Pb₃SnTe₄ (C2/m, no. 12); r2SCAN; cell volume V (16 atoms) 548.1 Å³; volume per atom 34.26 Å³
Pb₃HgSTe₃ (Pm, no. 6); PBEsol; volume of the unit cell (Z = 1) 291.7 Å³; volume per atom 36.46 Å³
BiSe (C2/m, no. 12); HSE06+D3; conventional cell volume (8 atoms) 250.9 Å³
AgAlSeSO₈ (Cm, no. 8); PBEsol; unit cell volume (Z = 2) 306.7 Å³
B₄P₂AsSb (P4̄m2, no. 115); MS0; unit cell volume 108.8 Å³; number of formula units Z 1
KScTi₂O₆ (Amm2, no. 38); PBE; unit cell volume (Z = 2) 246.3 Å³
stishovite (SiO₂); r2SCAN; volume of the conventional unit cell (Z = 2) 46.78 Å³
RuOsSi₂ (P4/mmm, no. 123); PBEsol; unit cell volume 50.08 Å³; number of formula units Z 1